Calculated properties

* CaSc₂S₄ [Pnma], mobile holes (h⁺): r2SCAN with spin–orbit coupling Seebeck coefficient at 600 K (doping 1e+18 per cm³) 591 μV/K, Seebeck coefficient at 600 K (doping 1e+19 per cm³) 394 μV/K, Seebeck coefficient at 600 K (doping 1e+20 per cm³) 205 μV/K, Seebeck coefficient at 600 K (doping 1e+21 per cm³) 81 μV/K
* Ag₂HfF₆ [P6̄2m], negative charge carriers (e⁻): HSE06 with spin–orbit coupling Seebeck coefficient at 600 K (doping 1e+18 per cm³) -507 μV/K, Seebeck coefficient at 600 K (doping 1e+19 per cm³) -311 μV/K, Seebeck coefficient at 600 K (doping 1e+20 per cm³) -134 μV/K
* stannite CuZn2InS4 [I-42m], holes: HSE06 with spin–orbit coupling Seebeck coefficient at 600 K (doping 1e+18 per cm³) 692 μV/K, Seebeck coefficient at 600 K (doping 1e+19 per cm³) 494 μV/K, Seebeck coefficient at 600 K (doping 1e+20 per cm³) 301 μV/K, Seebeck coefficient at 600 K (doping 1e+21 per cm³) 136 μV/K
* Bi2OS2 [P4/nmm], electrons: HSE06 with spin–orbit coupling Seebeck coefficient at 600 K (doping 1e+18 per cm³) -505 μV/K, Seebeck coefficient at 600 K (doping 1e+19 per cm³) -336 μV/K, Seebeck coefficient at 600 K (doping 1e+20 per cm³) -143 μV/K, Seebeck coefficient at 600 K (doping 1e+21 per cm³) -39 μV/K
* ScAuGe [P6₃mc], mobile holes (h⁺): r2SCAN with spin–orbit coupling (remark: The undoped crystal's own electrons and holes change the coefficient by 10 μV/K or more up to 10²⁰ per cm³ at 300 K, up to 10²⁰ at 600 K and up to 10²⁰ at 900 K, and the second set's often at heavier doping and lower temperature too. Those values, of which some even have their sign reversed, hang on the overlap, and on giving electrons and holes the same relaxation time. r2SCAN can close a real gap. HSE06 gives these bands no gap) Seebeck coefficient at 600 K (doping 1e+18 per cm³) 4 μV/K, Seebeck coefficient at 600 K (doping 1e+19 per cm³) 5 μV/K, Seebeck coefficient at 600 K (doping 1e+20 per cm³) 11 μV/K, Seebeck coefficient at 600 K (doping 1e+21 per cm³) 31 μV/K
* GeAs2Te4 [R-3m], electrons: r2SCAN with spin–orbit coupling (remark: The undoped crystal's own electrons and holes change the coefficient by 10 μV/K or more up to 10¹⁸ per cm³ at 300 K, up to 10¹⁹ at 600 K and up to 10²⁰ at 900 K, and the second set's often at heavier doping and lower temperature too. Those values hang on the gap, and on giving electrons and holes the same relaxation time. r2SCAN usually makes a gap too narrow. HSE06 gives these bands a gap of 0.31 eV) Seebeck coefficient at 600 K (doping 1e+20 per cm³) -186 μV/K, Seebeck coefficient at 600 K (doping 1e+21 per cm³) -108 μV/K
* half-Heusler lithium zinc arsenide [F4̄3m], mobile holes (h⁺): HSE06 with spin–orbit coupling Seebeck coefficient at 600 K (doping 1e+18 per cm³) 544 μV/K, Seebeck coefficient at 600 K (doping 1e+19 per cm³) 349 μV/K, Seebeck coefficient at 600 K (doping 1e+20 per cm³) 177 μV/K, Seebeck coefficient at 600 K (doping 1e+21 per cm³) 69 μV/K
* Cs2Au2SnS4 [Fddd], electrons: HSE06 with spin–orbit coupling Seebeck coefficient at 600 K (doping 1e+18 per cm³) -472 μV/K, Seebeck coefficient at 600 K (doping 1e+19 per cm³) -279 μV/K, Seebeck coefficient at 600 K (doping 1e+20 per cm³) -122 μV/K, Seebeck coefficient at 600 K (doping 1e+21 per cm³) -53 μV/K
* Ag₃(PF₆)F₂ [C222], mobile holes (h⁺): r2SCAN with spin–orbit coupling (remark: The holes are so heavy that they may hop rather than move in bands, which the calculation assumes) Seebeck coefficient at 600 K (doping 1e+18 per cm³) 816 μV/K, Seebeck coefficient at 600 K (doping 1e+19 per cm³) 617 μV/K, Seebeck coefficient at 600 K (doping 1e+20 per cm³) 419 μV/K, Seebeck coefficient at 600 K (doping 1e+21 per cm³) 217 μV/K
* Ag₂HgGeSe₃S [Cm], mobile holes (h⁺): r2SCAN with spin–orbit coupling (remark: The undoped crystal's own electrons and holes change the coefficient by 10 μV/K or more up to 10¹⁹ per cm³ at 600 K and up to 10²⁰ at 900 K, and the second set's often at heavier doping and lower temperature too. Those values, of which some even have their sign reversed, hang on the gap, and on giving electrons and holes the same relaxation time. r2SCAN usually makes a gap too narrow. HSE06 gives these bands a gap of 0.82 eV) Seebeck coefficient at 600 K (doping 1e+18 per cm³) -43 μV/K, Seebeck coefficient at 600 K (doping 1e+19 per cm³) 404 μV/K, Seebeck coefficient at 600 K (doping 1e+20 per cm³) 264 μV/K, Seebeck coefficient at 600 K (doping 1e+21 per cm³) 125 μV/K
* Ba8SrB6N12 [Pm-3m], holes: r2SCAN with spin–orbit coupling Seebeck coefficient at 600 K (doping 1e+18 per cm³) 744 μV/K, Seebeck coefficient at 600 K (doping 1e+19 per cm³) 545 μV/K, Seebeck coefficient at 600 K (doping 1e+20 per cm³) 350 μV/K, Seebeck coefficient at 600 K (doping 1e+21 per cm³) 171 μV/K
* potassium orthonitrate [Pnma], mobile holes (h⁺): HSE06 with spin–orbit coupling (remark: The holes are so heavy that they may hop rather than move in bands, which the calculation assumes) Seebeck coefficient at 600 K (doping 1e+18 per cm³) 868 μV/K, Seebeck coefficient at 600 K (doping 1e+19 per cm³) 669 μV/K, Seebeck coefficient at 600 K (doping 1e+20 per cm³) 471 μV/K, Seebeck coefficient at 600 K (doping 1e+21 per cm³) 271 μV/K
* AgBi₃O₂(PO₄)₂ [P1], negative charge carriers (e⁻): r2SCAN with spin–orbit coupling Seebeck coefficient at 600 K (doping 1e+18 per cm³) -689 μV/K, Seebeck coefficient at 600 K (doping 1e+19 per cm³) -490 μV/K, Seebeck coefficient at 600 K (doping 1e+20 per cm³) -294 μV/K, Seebeck coefficient at 600 K (doping 1e+21 per cm³) -112 μV/K
* Ba2SrB6O12 [R-3c], electrons: r2SCAN with spin–orbit coupling Seebeck coefficient at 600 K (doping 1e+18 per cm³) -515 μV/K, Seebeck coefficient at 600 K (doping 1e+19 per cm³) -319 μV/K, Seebeck coefficient at 600 K (doping 1e+20 per cm³) -141 μV/K
* Rb₂PdI₂Br₄ [I4/mmm], negative charge carriers (e⁻): HSE06 with spin–orbit coupling Seebeck coefficient at 600 K (doping 1e+18 per cm³) -524 μV/K, Seebeck coefficient at 600 K (doping 1e+19 per cm³) -329 μV/K, Seebeck coefficient at 600 K (doping 1e+20 per cm³) -161 μV/K, Seebeck coefficient at 600 K (doping 1e+21 per cm³) -46 μV/K
* iridium diphosphide [P2₁/c], mobile holes (h⁺): HSE06 with spin–orbit coupling Seebeck coefficient at 600 K (doping 1e+18 per cm³) 597 μV/K, Seebeck coefficient at 600 K (doping 1e+19 per cm³) 402 μV/K, Seebeck coefficient at 600 K (doping 1e+20 per cm³) 226 μV/K, Seebeck coefficient at 600 K (doping 1e+21 per cm³) 97 μV/K
* barium magnesium tantalum oxide [P3̄m1], negative charge carriers (e⁻): r2SCAN with spin–orbit coupling Seebeck coefficient at 600 K (doping 1e+18 per cm³) -623 μV/K, Seebeck coefficient at 600 K (doping 1e+19 per cm³) -427 μV/K, Seebeck coefficient at 600 K (doping 1e+20 per cm³) -250 μV/K, Seebeck coefficient at 600 K (doping 1e+21 per cm³) -127 μV/K
* RbSr₄(BO₃)₃ [Ama2], negative charge carriers (e⁻): HSE06 with spin–orbit coupling Seebeck coefficient at 600 K (doping 1e+18 per cm³) -487 μV/K, Seebeck coefficient at 600 K (doping 1e+19 per cm³) -292 μV/K, Seebeck coefficient at 600 K (doping 1e+20 per cm³) -121 μV/K
* TiP₂S₆ [Fdd2], negative charge carriers (e⁻): HSE06 with spin–orbit coupling Seebeck coefficient at 600 K (doping 1e+18 per cm³) -753 μV/K, Seebeck coefficient at 600 K (doping 1e+19 per cm³) -555 μV/K, Seebeck coefficient at 600 K (doping 1e+20 per cm³) -356 μV/K, Seebeck coefficient at 600 K (doping 1e+21 per cm³) -158 μV/K
* elpasolite-type (NH₄)₂NaAlF₆, negative charge carriers (e⁻): HSE06 with spin–orbit coupling Seebeck coefficient at 600 K (doping 1e+18 per cm³) -502 μV/K, Seebeck coefficient at 600 K (doping 1e+19 per cm³) -306 μV/K, Seebeck coefficient at 600 K (doping 1e+20 per cm³) -130 μV/K
* Ag3SiF7 [Cm], holes: r2SCAN with spin–orbit coupling (remark: The undoped crystal's own electrons and holes change the coefficient by 10 μV/K or more up to 10¹⁸ per cm³ at 900 K, and the second set's often at heavier doping and lower temperature too. Those values hang on the gap, and on giving electrons and holes the same relaxation time. r2SCAN usually makes a gap too narrow. HSE06 gives these bands a gap of 2.96 eV; The holes are so heavy that they may hop rather than move in bands, which the calculation assumes) Seebeck coefficient at 600 K (doping 1e+18 per cm³) 805 μV/K, Seebeck coefficient at 600 K (doping 1e+19 per cm³) 607 μV/K, Seebeck coefficient at 600 K (doping 1e+20 per cm³) 408 μV/K, Seebeck coefficient at 600 K (doping 1e+21 per cm³) 211 μV/K
* Ba2GeAs2 [P21/c], holes: HSE06 with spin–orbit coupling Seebeck coefficient at 600 K (doping 1e+18 per cm³) 599 μV/K, Seebeck coefficient at 600 K (doping 1e+19 per cm³) 403 μV/K, Seebeck coefficient at 600 K (doping 1e+20 per cm³) 222 μV/K, Seebeck coefficient at 600 K (doping 1e+21 per cm³) 89 μV/K
* Ba₃InB₉O₁₈ [P6₃/m], negative charge carriers (e⁻): HSE06 with spin–orbit coupling Seebeck coefficient at 600 K (doping 1e+18 per cm³) -510 μV/K, Seebeck coefficient at 600 K (doping 1e+19 per cm³) -314 μV/K, Seebeck coefficient at 600 K (doping 1e+20 per cm³) -131 μV/K
* TiSnF₆ [C2/c], negative charge carriers (e⁻): HSE06 with spin–orbit coupling (remark: The electrons are so heavy that they may hop rather than move in bands, which the calculation assumes) Seebeck coefficient at 600 K (doping 1e+18 per cm³) -854 μV/K, Seebeck coefficient at 600 K (doping 1e+19 per cm³) -656 μV/K, Seebeck coefficient at 600 K (doping 1e+20 per cm³) -458 μV/K, Seebeck coefficient at 600 K (doping 1e+21 per cm³) -262 μV/K